We ran LDA on VMo2S3Se3 (P3m1) and found that its net magnetic moment is 0.23 μB per formula unit.

When LiPdGa2 (No. 225) is calculated with r2SCAN, the net magnetic moment is 0.00 μB per formula unit.

When BaCaAg4 (No. 191) is calculated with r2SCAN, the net magnetic moment is 0.00 μB per formula unit.

When CO2 (R-3m) is calculated with r²SCAN+rVV10, the net magnetic moment is 0.00 μB per formula unit.